Calculated properties

Formula & Symmetry & Method & Remark & Result \\
\hline
stishovite (SiO₂) & P4₂/mnm & DFT (PBEsol) & - & unit cell volume (6 atoms) 47.19 Å³; volume per atom 7.864 Å³ \\
Heusler SnTiPd₂ & - & PET-OMat (a learned potential that was trained on PBE), at its own relaxed structure and not DFT's & - & unit cell volume (Z = 4) 270.6 Å³ \\
AuPtAg₁₀ & Fmmm & r2SCAN meta-GGA & - & unit cell volume (48 atoms) 819.2 Å³ \\
Ga₄Co₃Sc₉ & Pm3̄m & r2SCAN meta-GGA & - & volume of the unit cell 294.2 Å³; number of formula units Z 1 \\
MnWCaP₂ & I4̄m2 & PET-OMat-S (machine-learned potential) & doubtful: it relaxed to a cell whose proportions differ from the given one's by over 8% & unit cell volume (Z = 2) 175.7 Å³ \\
ordered Hf₀.₅Zr₀.₅O₂ & C2/m & SevenNet-0 (machine-learned potential) & - & unit-cell volume (24 atoms) 349.8 Å³ \\
SbAuPdSn & P3m1 & SevenNet-l3i5 (machine-learned potential) & - & unit-cell volume 89.66 Å³; number of formula units Z 1 \\
Hf₂SrRaO₆ & Pmma & r2SCAN meta-GGA & - & unit cell volume 288.6 Å³; number of atoms in the cell 20 \\
Ga₃In₂AsN₄ & P1 & PET-MAD-S 1.6 (machine-learned potential) & - & unit cell volume 148.4 Å³; number of formula units Z 1; volume per atom 14.84 Å³ \\
CuAgLiTe₂ & C2/m & DFT (PBEsol) & - & cell volume V 252.9 Å³; number of formula units Z 2; volume per atom 25.29 Å³ \\
CuTbC₂ & Amm2 & DFT (PBEsol) & - & conventional cell volume (8 atoms) 97.24 Å³ \\
NiLaSi & I4₁md & r2SCAN meta-GGA & - & unit cell volume (12 atoms) 245.2 Å³ \\